Hf3ZrS8 (R-3m) (at 300 K) was studied in r²SCAN+rVV10, where its median phonon group velocity (heat-carrying modes, κ_max direction) equals 2.6 km s⁻¹ and its κ-weighted median phonon lifetime for transport along the most conductive direction equals 39 ps.
monoclinic PdSO3 (palladium sulfite) (P21/m, No. 11) (temperature: 600 K) was studied in r²SCAN+rVV10, where its median phonon group velocity (heat-carrying modes) equals 3.4 km s⁻¹.
monoclinic SnTeSe4 (C2/m, No. 12) (temperature: 300 K) was studied in r²SCAN+rVV10, where its median phonon group velocity (heat-carrying modes, κ_max direction) equals 1.8 km s⁻¹ and its κ-weighted median phonon lifetime for transport along the most conductive direction equals 14 ps.
Within r²SCAN+U, Cu2NiO2 (C2/c) (at 300 K) is found to have a median speed of heat-carrying phonons along the lowest-κ direction of 1.2 km s⁻¹ and a median lifetime of heat-carrying phonons along the direction of lowest thermal conductivity of 7.4 ps.
Within r2SCAN, ferroelectric barium aluminate (temperature: 300 K) is found to have a median speed of heat-carrying phonons along the lowest-κ direction of 1.0 km s⁻¹ and a median lifetime of heat-carrying phonons along the direction of lowest thermal conductivity of 0.60 ps.
CaTe3O8 (C2/c) (at 600 K) was studied in r2SCAN, where its median phonon group velocity (heat-carrying modes, κ_max direction) equals 2.2 km s⁻¹ and its κ-weighted median phonon lifetime for transport along the most conductive direction equals 4.6 ps.
tetragonal KMgAs (potassium magnesium arsenide) (P4/nmm, No. 129) (temperature: 300 K) was studied in r²SCAN+rVV10, where its median phonon group velocity (heat-carrying modes, κ_max direction) equals 2.0 km s⁻¹ and its κ-weighted median phonon lifetime for transport along the most conductive direction equals 9.2 ps.
tetragonal Ni2WSe4 (nickel tungsten selenide) (I-42m, No. 121) (temperature: 600 K) was studied in r²SCAN+rVV10, where its median speed of heat-carrying phonons along the lowest-κ direction equals 1.0 km s⁻¹ and its median lifetime of heat-carrying phonons along the direction of lowest thermal conductivity equals 16 ps.
tetragonal MgAs2O4 (P42/mbc, No. 135) (temperature: 300 K) was studied in r2SCAN, where its median phonon group velocity (heat-carrying modes, κ_max direction) equals 2.7 km s⁻¹ and its κ-weighted median phonon lifetime for transport along the most conductive direction equals 17 ps.
monoclinic BaNi2S4 (barium nickel sulfide) (P21/m, No. 11) (temperature: 600 K) was studied in r2SCAN, where its median phonon group velocity (heat-carrying modes, κ_max direction) equals 1.6 km s⁻¹ and its κ-weighted median phonon lifetime for transport along the most conductive direction equals 5.3 ps.
Within r²SCAN+rVV10, orthorhombic Rb2SiAs2 (Ibam, No. 72) (temperature: 300 K) is found to have a median phonon group velocity (heat-carrying modes, κ_max direction) of 2.3 km s⁻¹ and a κ-weighted median phonon lifetime for transport along the most conductive direction of 7.4 ps.
Within r²SCAN+rVV10, SeS (P1) (at 300 K) is found to have a median speed of heat-carrying phonons along the lowest-κ direction of 1.0 km s⁻¹ and a median lifetime of heat-carrying phonons along the direction of lowest thermal conductivity of 4.1 ps.
Within r2SCAN, monoclinic CuBSe2 (C2/m, No. 12) (temperature: 600 K) is found to have a median speed of heat-carrying phonons along the lowest-κ direction of 1.2 km s⁻¹.
orthorhombic LaOSe (Cmce, No. 64) (temperature: 300 K) was studied in r2SCAN, where its median phonon group velocity (heat-carrying modes, κ_max direction) equals 2.2 km s⁻¹ and its κ-weighted median phonon lifetime for transport along the most conductive direction equals 2.8 ps.
Within r²SCAN+rVV10, Sr2ZnBiP (P21/m) (at 300 K) is found to have a median speed of heat-carrying phonons along the lowest-κ direction of 1.1 km s⁻¹ and a median lifetime of heat-carrying phonons along the direction of lowest thermal conductivity of 18 ps.
Within r2SCAN, HgP2 (Pna21) (at 600 K) is found to have a median phonon group velocity (heat-carrying modes) of 1.8 km s⁻¹.
Within r²SCAN+rVV10, monoclinic BaFe2Se3 (barium iron selenide) (Pm, No. 6) (temperature: 300 K) is found to have a median phonon group velocity (heat-carrying modes, κ_max direction) of 0.99 km s⁻¹ and a κ-weighted median phonon lifetime for transport along the most conductive direction of 1.5 ps.
orthorhombic SrAl4O7 (strontium dialuminate) (Pmn21, No. 31) (temperature: 300 K) was studied in r2SCAN, where its median speed of heat-carrying phonons along the lowest-κ direction equals 1.2 km s⁻¹ and its median lifetime of heat-carrying phonons along the direction of lowest thermal conductivity equals 1.1 ps.
Within r²SCAN+rVV10, monoclinic TlHgO (thallium mercury oxide) (C2/m, No. 12) (temperature: 300 K) is found to have a median speed of heat-carrying phonons along the lowest-κ direction of 0.72 km s⁻¹ and a median lifetime of heat-carrying phonons along the direction of lowest thermal conductivity of 16 ps.
Within r²SCAN+rVV10, TiAt2 (P-3m1) (at 300 K) is found to have a median phonon group velocity (heat-carrying modes, κ_max direction) of 0.92 km s⁻¹ and a κ-weighted median phonon lifetime for transport along the most conductive direction of 18 ps.
Within r2SCAN, monoclinic CsInP2O7 (cesium indium pyrophosphate) (P21/c, No. 14) (temperature: 300 K) is found to have a median phonon group velocity (heat-carrying modes) of 1.6 km s⁻¹.
monoclinic Ga2Te5 (digallium pentatelluride) (C2/m, No. 12) (temperature: 300 K) was studied in r²SCAN+rVV10, where its median phonon group velocity (heat-carrying modes, κ_max direction) equals 1.3 km s⁻¹ and its κ-weighted median phonon lifetime for transport along the most conductive direction equals 15 ps.
Within r²SCAN+U, monoclinic CaMn3O(PO4)3 (P21/m, No. 11) (temperature: 300 K) is found to have a median speed of heat-carrying phonons along the lowest-κ direction of 2.1 km s⁻¹ and a median lifetime of heat-carrying phonons along the direction of lowest thermal conductivity of 4.1 ps.
orthorhombic Ca2ZnSnO5 (calcium zinc tin oxide) (Cmc21, No. 36) (temperature: 300 K) was studied in r2SCAN, where its median speed of heat-carrying phonons along the lowest-κ direction equals 2.0 km s⁻¹ and its median lifetime of heat-carrying phonons along the direction of lowest thermal conductivity equals 5.7 ps.
triclinic GeAs2O7 (P-1, No. 2) (temperature: 300 K) was studied in r2SCAN, where its median speed of heat-carrying phonons along the lowest-κ direction equals 1.8 km s⁻¹ and its median lifetime of heat-carrying phonons along the direction of lowest thermal conductivity equals 13 ps.